Simulation summary

r2SCAN run on Y₂O₃ (space group R3̄c) finished: volume of the conventional unit cell (hexagonal axes, 30 atoms) = 436.8 Å³